First-principles data

We ran r2SCAN+U+rVV10 on Rb4Mn3SnCl12 (Im-3m) and found that its magnetic moment per formula unit is 0.00 μB.

When NaMnTe₂ (R3̄m) is calculated with r2SCAN, the magnetic moment per formula unit is 4.0 μB.

When MgCo6Ga6 (P6/mmm) is calculated with PBEsol (remark: another spin order may be lower), the magnetic moment per formula unit is 3.20 μB.

We ran r2SCAN on Y₂Ni₃Zn (R3̄m) and found that its magnetic moment per formula unit is 0.00 μB.

We ran r2SCAN+rVV10 on RbFeSBr₂ (Cmcm) and found that its magnetic moment per formula unit is 0.00 μB.

When NaMn₄O₈ (C2/m) is calculated with r2SCAN (remark: the magnetic order is undecided), the magnetic moment per formula unit is 5.00 μB.

We ran r2SCAN+rVV10 on Cd3Te2S (P3m1) and found that its magnetic moment per formula unit is 0.00 μB.

We ran r2SCAN+rVV10 on Li₇AsSe₂ (I4/mmm) and found that its magnetic moment per formula unit is 0.00 μB.